| Crystal | Space group | Functional | Remark | Result |
|---|---|---|---|---|
| Cs2Ni3MnF12 | R-3m | DFT (r2SCAN) | another spin order may be lower | net moment 9.0 μB/formula unit |
| cubic Mo<sub>4</sub>GaSe<sub>8</sub> | - | DFT-PBE | - | net moment 0.00 μB per formula unit |
| CaIr<sub>2</sub>O<sub>6</sub> | P-31m, trigonal | MVS | other calculations of this phase find no net moment | magnetic moment 4.00 μB per formula unit |
| Mn<sub>2</sub>SbPO<sub>6</sub> | Cmcm, orthorhombic | DFT (r2SCAN) | - | magnetic moment 0.00 μB/formula unit |
| FeCo<sub>3</sub>Au<sub>3</sub> | Cm, monoclinic | hybrid DFT (HSE06) | another spin order may be lower | total magnetic moment per formula unit 9.44 μB |
| Mg3Mn5O4(BO3)4 | P1 | r2SCAN+U | the magnetic order is undecided | magnetic moment 5.00 μB/formula unit |
| Zn<sub>2</sub>P<sub>2</sub>Se<sub>6</sub> | R-3, rhombohedral | HSE06+D3 | - | net magnetic moment per formula unit 0.00 μB |
| SnGe<sub>7</sub> | P-43m, cubic | BEEF-vdW | - | net magnetic moment 0.00 μB per formula unit |